Computed values

Task: estimate the DFT-r2SCAN result for ScMnSi (space group P-62m, No. 189).
Answer: rms displacement at 298 K (Sc, c) 0.073 Å, rms displacement at 298 K (Sc, perpendicular to c) 0.076 Å, rms displacement at 298 K (Mn, c) 0.081 Å, rms displacement at 298 K (Mn, perpendicular to c) 0.072 Å, rms displacement at 298 K (Si, c) 0.070 Å and rms displacement at 298 K (Si, perpendicular to c) 0.078 Å

Task: estimate the rVV10 result for a freestanding sheet of Sc₂CF₂ (space group P-3m1, No. 164) (4-layer stack).
Answer: cleavage energy 0.48 J/m²